DFT results

* AuRh3Ge4 (Pm, no. 6): r²SCAN bulk modulus 155 GPa